{"compound": "MgCo6Ga5", "space_group": "Immm, No. 71", "method": "r²SCAN", "log-log slope of magnetic moment versus volume": 4.22, "B [GPa]": 145}
{"compound": "LiBe2BS4", "space_group": "I-4", "method": "r²SCAN", "magnetization M [μB per atom]": 0.00}
{"compound": "La8Si5ON14", "space_group": "P-1, No. 2", "method": "r²SCAN", "average Bader volume of La [Å3]": 19.2, "average Bader volume of Si [Å3]": 3.2, "average Bader volume of O [Å3]": 14.7, "average Bader volume of N [Å3]": 16.0}
{"compound": "Y2CoAl", "space_group": "P4/mmm, No. 123", "system": "zinc substituting for aluminum (Zn_Al), 1 out of 8", "method": "HSE06", "electronic density of states near the Fermi level (within about 0.4 eV) [states/eV per atom]": 0.416, "spin polarization near the Fermi level [%]": 18.44, "largest atomic spin magnetic moment [Bohr magnetons]": 1.782}